Calculated properties

formula	space group	theory	remark	total spin moment [μB per formula unit]
ZrCoSi	Cmcm	r2SCAN meta-GGA	-	0.00
Ti2V2C3	C2/c	r2SCAN meta-GGA	-	0.00
BiScV2O8	I-4m2	r2SCAN+rVV10	-	0.00
KBa2Mn2Bi5	Cmcm	r2SCAN meta-GGA	-	0.00
Gd12Al16Hf3O48	R-3	r2SCAN meta-GGA	the magnetic order is undecided	0.00
Tm2Pd3Si5	Ibam	DFT (PBE)	4f moments left out	0.00
NiNb2O6	Pbcn	LAK	-	2.00
Mn2Co4Al3In3	I4/mmm	DFT (PBEsol)	doubtful: two programs disagree under PBEsol; another spin order may be lower	5.0
CuZnBS3	C2221	HSEsol	-	0.00
FePd2Te2	P21/m	r2SCAN meta-GGA	-	3.1
TiCl2	Fm-3m	DFT (PBEsol)	another spin order may be lower	2.00
Ga2Al4O9	P-3c1	r2SCAN meta-GGA	-	0.00